Computed values

Task: estimate the rSCAN result for Ca2In in I4/mmm.
Answer: unit cell volume 200.4 Å³ and number of atoms in the cell 6

Q: What does r2SCAN meta-GGA give for KRbLiHgF6 in I-4m2?
A: The unit cell volume is 295.5 Å³, the number of atoms in the cell is 20 and the volume per atom is 14.77 Å³.

Task: estimate the r2SCAN+D3(BJ) result for Sn5S6 in C2/m.
Answer: unit cell volume (22 atoms) 569.4 Å³

Task: estimate the DFT-LDA result for ScIn2BN4 in P3m1.
Answer: unit cell volume (Z = 1) 101.3 Å³ and volume per atom 12.66 Å³

Q: What does r2SCAN meta-GGA give for Ga2AlTe3 in C2/m?
A: The unit cell volume is 782.2 Å³ and the number of formula units Z is 4.

Task: estimate the r2SCAN+rVV10 result for NiZrSnSe3 in Cmcm.
Answer: unit cell volume (Z = 4) 529.0 Å³

Task: estimate the vdW-DF-cx result for H3F2 in P1 (remark: doubtful: it relaxed to a cell whose proportions differ from the given one's by over 8%).
Answer: unit cell volume 115.1 Å³ and number of formula units Z 2

Q: What does EAM (force field) give for Ti4Al3 in P6/mmm (remark: doubtful: it relaxed to a cell whose proportions differ from the given one's by over 8%)?
A: The unit cell volume (7 atoms) is 122.5 Å³ and the volume per atom is 17.50 Å³.

Q: What does r2SCAN meta-GGA give for BaNd2Ti3O10 in Cmcm?
A: The unit cell volume (Z = 4) is 839.0 Å³ and the volume per atom is 13.11 Å³.

Task: estimate the DFT-LDA result for Y2Sc3Si4 in Pnma.
Answer: unit cell volume 693.0 Å³ and number of atoms in the cell 36

Q: What does r2SCAN+rVV10 give for SnNbF6 in P21/c?
A: The unit cell volume is 462.1 Å³ and the number of atoms in the cell is 32.

Q: What does PET-OMat-S+D3(BJ) (machine-learned potential) give for BaTi2O5 in C2?
A: The unit cell volume (Z = 6) is 617.1 Å³.

Q: What does DFT (PBE) give for MgFeCo in Imma?
A: The unit cell volume (12 atoms) is 163.7 Å³.

Q: What does DFT-LDA give for TaV2S5Se in P3m1 (remark: doubtful)?
A: The unit cell volume is 152.4 Å³, the number of formula units Z is 1 and the volume per atom is 16.93 Å³.

Q: What does DFT (PBEsol) give for La3YSi4 in Amm2?
A: The unit cell volume is 382.2 Å³ and the number of formula units Z is 2.

Task: estimate the r2SCAN meta-GGA result for CuV2S4 in Fd-3m.
Answer: unit cell volume (56 atoms) 957.6 Å³ and volume per atom 17.10 Å³

Q: What does HSE06+D3 give for Bi2Sn5S8 in P-3m1?
A: The unit cell volume (15 atoms) is 358.2 Å³.

Task: estimate the DFT (PBEsol) result for GeSi4C in Imm2.
Answer: unit cell volume (12 atoms) 204.0 Å³

Task: estimate the SevenNet-0 (machine-learned potential) result for HfZrPd2Ge4 in P4mm.
Answer: unit cell volume 140.3 Å³, number of atoms in the cell 8 and volume per atom 17.54 Å³

Q: What does DFT-LDA give for NaSi2N3 in Cmc2_1?
A: The unit cell volume is 248.3 Å³ and the number of formula units Z is 4.

Q: What does DFT (PBEsol) give for W8Al3C in P422?
A: The unit cell volume (Z = 1) is 170.7 Å³.

Q: What does r2SCAN+rVV10 give for PtIn2Se5 in P-1?
A: The unit cell volume is 788.2 Å³, the number of formula units Z is 4 and the volume per atom is 24.63 Å³.

Q: What does r2SCAN meta-GGA give for Ca9Fe2N8 in C2/m?
A: The unit cell volume is 651.7 Å³ and the number of formula units Z is 2.

Task: estimate the r2SCAN+U result for CrIr2V3O12 in Cmmm.
Answer: unit cell volume 364.7 Å³, number of formula units Z 2 and volume per atom 10.13 Å³

Task: estimate the MACE-MPA-0 (machine-learned potential) result for Tl2PtCl5Br in I4mm.
Answer: unit cell volume 543.0 Å³ and number of formula units Z 2

Q: What does r2SCAN+rVV10 give for IrTe3 in Pca2_1?
A: The unit cell volume is 808.0 Å³, the number of formula units Z is 8 and the volume per atom is 25.25 Å³.

Q: What does r2SCAN+SOC give for Ti2MoNbC4 in P4mm?
A: The unit cell volume is 83.79 Å³ and the number of atoms in the cell is 8.

Task: estimate the r2SCAN meta-GGA result for KCaAt3 in P6_3/mmc.
Answer: unit cell volume 493.4 Å³ and number of atoms in the cell 10

Q: What does SevenNet-0 (machine-learned potential) give for MgBeSn2P2As2 in P1?
A: The unit cell volume (Z = 1) is 193.2 Å³ and the volume per atom is 24.14 Å³.

Q: What does rev-vdW-DF2 give for AlBN2 in P-4m2?
A: The unit cell volume is 32.66 Å³, the number of atoms in the cell is 4 and the volume per atom is 8.166 Å³.

Task: estimate the HSE06 hybrid DFT result for HfV2TaC4 in Pmm2.
Answer: unit cell volume 82.04 Å³, number of formula units Z 1 and volume per atom 10.26 Å³

Q: What does r2SCAN+rVV10 give for Ti20S21 in Imm2?
A: The unit cell volume (82 atoms) is 1226 Å³ and the volume per atom is 14.95 Å³.